Calculated properties

We ran r2SCAN+rVV10 on tetragonal MgSc2Pd3 (P4/mmm) and found that its unit-cell volume is 102.0 Å³ and its number of formula units Z is 1.
When rhombohedral CaLaPS (R3m) is calculated with HISS, the unit-cell volume (hexagonal axes, 12 atoms) is 310.4 Å³ and the volume per atom is 25.87 Å³.
When orthorhombic NaIn(SeO3)2 (Pnma) is calculated with r²SCAN, the unit-cell volume is 581.6 Å³, the number of formula units Z is 4 and the volume per atom is 14.54 Å³.
We ran MACE-MPA-0 (machine-learned potential) on tetragonal Mn5Si (P4/mmm) and found that its unit-cell volume (6 atoms) is 65.02 Å³.
We ran r2SCAN+rVV10 on Li4Ca3Ge2N6 (C2/m) and found that its unit-cell volume is 347.7 Å³ and its number of atoms in the cell is 30.
When trigonal Zr2O (P-3m1) is calculated with revTPSS, the unit-cell volume is 47.95 Å³ and the number of formula units Z is 1.
When Ca5NbO6 (C2/m) is calculated with r²SCAN, the unit-cell volume (Z = 2) is 312.5 Å³.
We ran BLYP on CaYSeS (R3m) and found that its unit-cell volume (hexagonal axes, 12 atoms) is 294.1 Å³.
We ran revPBE on trigonal MgCd5Se6 (P3m1) and found that its unit-cell volume is 369.1 Å³, its number of atoms in the cell is 12 and its volume per atom is 30.76 Å³.
We ran r²SCAN on rhombohedral NiF3 (R-3) and found that its unit-cell volume (hexagonal axes, 24 atoms) is 255.1 Å³.
We ran vdW-DF3-opt2 on Nb4CN2S2 (P-3m1) and found that its unit-cell volume is 120.1 Å³ and its number of formula units Z is 1.
When CsInTe2 (I4/mcm) is calculated with r2SCAN+rVV10, the unit-cell volume (Z = 4) is 621.4 Å³.
We ran TPSS on Ti3GaC (Pm-3m) and found that its unit-cell volume (Z = 1) is 71.22 Å³.
We ran r2SCAN+rVV10 on BaCaSi (P63mc) and found that its unit-cell volume (6 atoms) is 195.6 Å³ and its volume per atom is 32.60 Å³.
We ran r²SCAN on monoclinic TaW2Mo4 (Cm) and found that its unit-cell volume is 223.9 Å³ and its number of atoms in the cell is 14.
When orthorhombic Sc3Ti3In2 (Amm2) is calculated with PET-OMat-S (machine-learned potential), the unit-cell volume is 330.0 Å³ and the number of atoms in the cell is 16.